rhombohedral KLi<sub>2</sub>Cu<sub>2</sub>As<sub>2</sub> (space group R-3m) was studied in r²SCAN, where its field gradient's asymmetry (Cu) equals 0.00, its quadrupole coupling size (Cu) equals 15.8 MHz, its highest NQR line (Cu) equals 7.91 MHz, its field gradient Vzz (As) equals -9.33 ×10²¹ V/m², its field gradient's asymmetry (As) equals 0.00 and its quadrupole coupling size (As) equals 70.2 MHz. Within r²SCAN, cubic Sr<sub>2</sub>CuTaO<sub>6</sub> (space group Fm-3m) is found to have a field gradient's asymmetry (Ta) of 0.00, a quadrupole coupling size (Ta) of 19.7 MHz, a highest NQR line (Ta) of 4.21 MHz, a field gradient Vzz (O) of 6.47 ×10²¹ V/m², a field gradient's asymmetry (O) of 0.00 and a quadrupole coupling size (O) of 4.01 MHz. Within r²SCAN, rhombohedral Ba<sub>4</sub>HfIr<sub>3</sub>O<sub>12</sub> (space group R-3m) is found to have a field gradient's asymmetry (Hf) of 0.00. orthorhombic CaFe<sub>2</sub>AsN (space group Cmcm) was studied in r²SCAN, where its field gradient's asymmetry (As) equals 0.98, its quadrupole coupling size (As) equals 18.9 MHz, its highest NQR line (As) equals 10.9 MHz and its field gradient Vzz (N) equals -1.55 ×10²¹ V/m². tetragonal Cs<sub>2</sub>OsO<sub>2</sub>F<sub>4</sub> (space group I4/mmm) was studied in r²SCAN, where its field gradient's asymmetry (Cs) equals 0.00, its highest NQR line (Cs) equals 0.004 MHz, its field gradient Vzz (O) equals -7.96 ×10²¹ V/m² and its field gradient's asymmetry (O) equals 0.00. tetragonal Sr<sub>4</sub>CaAg (space group P4/mmm) was studied in r²SCAN, where its field gradient's asymmetry (Ca) equals 0.00 and its field gradient's asymmetry (Ag) equals 0.00. Within r²SCAN, MoPt3 (space group P4/mmm) is found to have a field gradient's asymmetry (Mo) of 0.00. Within r²SCAN, cubic K<sub>4</sub>PbU<sub>3</sub>O<sub>12</sub> (space group Im-3m) is found to have a field gradient's asymmetry (U) of 0.00. tetragonal YRhPtSi<sub>2</sub> (space group I-4m2) was studied in r²SCAN, where its field gradient's asymmetry (Y) equals 0.00, its field gradient Vzz (Rh) equals -2.20 ×10²¹ V/m² and its field gradient's asymmetry (Rh) equals 0.00. Within r²SCAN, Ba4Sr4Mg (space group I4/m) is found to have a field gradient's asymmetry (Mg) of 0.00. Ni2RhIr2 (space group P-3m1) was studied in r²SCAN, where its field gradient's asymmetry (Ni) equals 0.00, its field gradient Vzz (Rh) equals -0.73 ×10²¹ V/m² and its field gradient's asymmetry (Rh) equals 0.00. LaAl2Ge2 (space group I4/mmm) was studied in r²SCAN, where its field gradient's asymmetry (Ge) equals 0.00, its quadrupole coupling size (Ge) equals 25.3 MHz and its highest NQR line (Ge) equals 4.21 MHz.